The (110) surface of Al2GeTe in I-42d (6.3 Å film) was studied in HSE06, where its theoretical band gap equals 0.4 eV.
Within LDA, neutral interstitial O in In₂AlAs₃ in P3̄m1 (24 atoms/cell) is found to have a density of states within about 0.4 eV of the Fermi level of 0.381 states/eV per atom.
Within r2SCAN, SrGeF₆ in R3̄ is found to have an energy above hull of 23 meV/atom, a cohesive energy of 4.68 eV/atom and a density of 3.80 g/cm³.
Within HSE06, as a correction to r²SCAN+rVV10, the (010) surface of LiGe3AsTe5 in Cm (remark: a learned potential puts a cut that couldn't be used 0.17 J/m² lower) is found to have a surface ionisation energy by HSE06 of 4.81 eV and a surface electron affinity by HSE06 of 4.35 eV.
Within r2SCAN, Na4TeO5 in P-1 is found to have a highest polar longitudinal frequency of 706 cm-1.
YbGeI4 in C2/m was studied in r²SCAN+rVV10, where its hole mass (along b) equals 12 m_e.
Within r2SCAN, Nb2Co3Pt2 in C2/m is found to have a magnetisation of 0.33 T and a spin polarisation at Fermi level of -20 %.
Within r2SCAN, CuFeO in P4/nmm is found to have a nearest neighbours (Cu–O) of 2.07 Å and a nearest neighbours (Fe–O) of 2.12 Å.
C₁₁H₁₂F₆ in P1̄ was studied in r²SCAN+rVV10, where its mean electron effective mass equals 19.00 m_e.
Within r²SCAN shifted to the HSE06 gap, Gd₃ONTe₂ in Pnma is found to have a theoretical onset above band gap of 0.00 eV, an onset of direct absorption at 10 per μm of 2.98 eV, a direct absorption at 589 nm of 3.8 per μm and an efficiency of an ideal solar cell 0.5 μm thick by direct absorption of 27.6 %.
a tetragonal AgGaSe₂(110)/tetragonal AgInS₂(110) heterostructure, lattice match 3 was studied in r²SCAN+rVV10 with HSE06 band edges (remark: this method missed its lab check), where its valence offset (film less substrate) equals 0.43 eV and its conduction offset (film less substrate) equals 0.37 eV.
Within r²SCAN+U+rVV10 shifted to the HSE06 gap, Rb₄NiSbCl₁₂ in Cmmm is found to have a theoretical onset above band gap of 0.07 eV, an onset of direct absorption at 10 per μm of 1.29 eV, a direct absorption at 589 nm of 11 per μm and an efficiency of an ideal solar cell 0.5 μm thick by direct absorption of 28.0 %.
Within HSE06 + SOC, electrons in ferruccite (NaBF4) in Cmcm is found to have a Seebeck coefficient at 900 K (doping 1e+18 per cm³) of -576 μV/K, a Seebeck coefficient at 900 K (doping 1e+19 per cm³) of -379 μV/K and a Seebeck coefficient at 900 K (doping 1e+20 per cm³) of -191 μV/K.
Within r²SCAN with HSE06 band edges, a Ge-on-B substitution in λ-PrBO₃ (at the chemical potential limit most favorable to the defect) (remark: further charges may be stable) is found to have a formation energy with Fermi level in mid gap of 2.64 eV.
Within r2SCAN, BaMg₂Ag₂ in I4/mmm is found to have an absorption of a small sphere in water (400 to 700 nm) of 28 μm²/μm³ and an absorption of a small sphere in water (700 to 1350 nm) of 3.5 μm²/μm³.
Within r²SCAN+D3(BJ), gray As in R3̄m (+4.5% strain applied along the [112̄0] axis) is found to have an energy relative to the unstrained cell of 12.75 meV/atom and a uniaxial stress, positive in tension of 4.365 GPa.